Simulation summary

DFT-r2SCAN gives CuZnAl (Imm2) a minimum Zn–Al interatomic distance of 2.55 Å and a minimum Cu–Zn interatomic distance of 2.61 Å.